Calculated properties

Ca2Zr2Co3Si3 in P4/nmm was studied in DFT-r2SCAN, where its conventional cell volume equals 378.8 Å³, its number of formula units Z equals 2 and its volume per atom equals 18.94 Å³. Within DFT-PBEsol, SbIn in C2/m is found to have a conventional cell volume of 104.6 Å³ and a number of formula units Z of 2. shandite Ni3Sn2S2 was studied in PET-OMat-S (machine-learned potential), where its unit cell volume (hexagonal axes) equals 349.5 Å³ and its number of formula units Z equals 3. Within DFT-PBEsol, Hg4SeSTe2 in I-4 is found to have a unit cell volume of 491.0 Å³, a number of formula units Z of 2 and a volume per atom of 30.69 Å³. Sn2Cd3Se2Te3 in R3m was studied in r2SCAN+rVV10, where its cell volume V (hexagonal axes, 30 atoms) equals 812.3 Å³. Y7ScIn8Te16 in R-3m was studied in HSEsol, where its unit cell volume (hexagonal axes) equals 3088 Å³, its number of formula units Z equals 3 and its volume per atom equals 32.17 Å³. Within DFT-HSE06, ScPt5Sb in P4/mmm is found to have a cell volume (7 atoms) of 120.1 Å³. Within PET-MAD-S 1.6 (machine-learned potential), BaSiF6 in R-3m is found to have a unit cell volume (hexagonal axes) of 314.1 Å³ and a number of formula units Z of 3. Within DFT-r2SCAN, CaPb3Ru4O14 in R-3m is found to have a unit-cell volume (hexagonal axes) of 813.1 Å³ and a number of formula units Z of 3. YBi2Se4 in R-3m was studied in r2SCAN+D4, where its unit-cell volume (hexagonal axes) equals 617.8 Å³ and its number of formula units Z equals 3. Within DFT-PBEsol, Ag2CuNTe4 in P-421m is found to have a cell volume V (16 atoms) of 395.1 Å³. RuNi7Si4 in P-3m1 was studied in revPBE, where its volume of the conventional unit cell (12 atoms) equals 138.7 Å³ and its volume per atom equals 11.56 Å³. Within DFT-r2SCAN, Zn3P2S8 in P-4n2 is found to have a unit-cell volume of 558.2 Å³ and a number of atoms in the cell of 26. Within r2SCAN+U, rhombohedral FeF3 in R-3c is found to have a cell volume V (hexagonal axes) of 307.4 Å³ and a number of atoms in the cell of 24. Within DFT-PBEsol, manganese orthosilicate (Mn2SiO4) in Fd-3m (remark: not the ground state) is found to have a volume of the unit cell of 588.1 Å³, a number of formula units Z of 8 and a volume per atom of 10.50 Å³. NaCoF4 in Cmmm was studied in PET-OMat-S (machine-learned potential), where its volume of the unit cell (12 atoms) equals 157.7 Å³. CsAlThS4 in P21/m was studied in r2SCAN+rVV10, where its unit cell volume equals 389.1 Å³ and its number of atoms in the cell equals 14. Ag3InSb2 in Cmcm was studied in DFT-r2SCAN, where its cell volume V (24 atoms) equals 564.3 Å³. Within DFT-PBEsol, EuGeN2 in P3m1 is found to have a volume of the unit cell of 61.44 Å³, a number of formula units Z of 1 and a volume per atom of 15.36 Å³. lutetium sulfide (Lu2S3) in P21/m was studied in DFT-r2SCAN, where its conventional cell volume equals 243.6 Å³ and its number of atoms in the cell equals 10. aluminum antimonide (AlSb) was studied in MS-PBEl, where its conventional cell volume (Z = 4) equals 240.5 Å³. Within DFT-r2SCAN, Y2TiIr3 in P63/mmc is found to have a cell volume V (Z = 2) of 218.6 Å³ and a volume per atom of 18.22 Å³. Within DFT-r2SCAN, LaAlGe3 in R3m is found to have a volume of the conventional unit cell (hexagonal axes, Z = 3) of 361.8 Å³. Li2CaPbBr6 in R3 was studied in DFT-PBEsol, where its unit cell volume (hexagonal axes) equals 833.8 Å³, its number of atoms in the cell equals 30 and its volume per atom equals 27.79 Å³.